Calculations on ClCs5I4 (space group Immm, no. 71) with r2SCAN+rVV10 yield an E_hull of 53 meV atom⁻¹, a cohesive energy per atom of 2.96 eV/atom, a D_calc of 3.76 g/cc and a formation enthalpy with spin-orbit coupling of -1.847 eV/atom.

With r2SCAN+U, we obtain for Ba3O12U4 (space group C2/m, no. 12) an E_hull of 46 meV atom⁻¹ and a D_calc of 7.70 g/cc.

Calculations on AlRbS4Th (space group P21/m, no. 11) with r2SCAN+rVV10 yield an E_hull of 51 meV atom⁻¹, a cohesive energy per atom of 5.15 eV/atom, a D_calc of 4.24 g/cc and a formation enthalpy with spin-orbit coupling of -1.827 eV/atom.

Calculations on Ba2LaNbO6 (space group R-3) with r²SCAN yield an E_hull of 0.0 meV atom⁻¹, a cohesive energy per atom of 6.44 eV/atom and a D_calc of 6.18 g/cc.